Calculated properties

Formula	Space group	System	Functional	Remark	Result
Gd2SnS4	I-42d	-	r2SCAN+rVV10	-	maximum magnetic moment on an individual atom 6.98 Bohr magnetons; μ_0M 0.00 T; min(E_non-FM) − E_FM -3 meV per magnetic atom
YCu3Ga2	Cmmm	-	r2SCAN	-	r2SCAN resistivity of a square wire of width 8 nm at 300 K 21.0 micro-ohm cm
PdNiGe	P4/nmm	neutral Ge vacancy, 24-atom cell, from the pure elements	PET-OMat-S (machine-learned potential)	-	energy of formation 2.4 eV
CuBC4N4	P-43m	-	r2SCAN, of the electrons alone, at long wavelengths	-	optical birefringence 0.000; index of refraction (n) 1.773
KTaF6 (potassium hexafluorotantalate)	P63/mmc	-	r2SCAN	-	volume 23 Å³ per atom
Ba2FeP2	Ibam	-	r2SCAN+rVV10	the magnetic order is undecided	maximum magnetic moment on an individual atom 3.10 Bohr magnetons; μ_0M 0.00 T; modulus of the electron spin polarization P(E_F) 0.0 %; min(E_non-FM) − E_FM -3 meV per magnetic atom
hexagonal InGaO3	-	at 6 GPa	PET-MAD-S 1.6+D3(BJ) (machine-learned potential)	-	orientation-averaged phonon thermal conductivity at 300 K 26.50 W/(m·K); lattice thermal conductivity κ_⊥ (normal to c) at 300 K 26.58 W/(m·K); c-axis lattice thermal conductivity at 300 K 26.33 W/(m·K); κ_l,avg (300 K, no isotope scattering) 26.64 W/(m·K)
CaCO3	P212121	-	PBE	-	net magnetic moment μ 0.0 μ_B/atom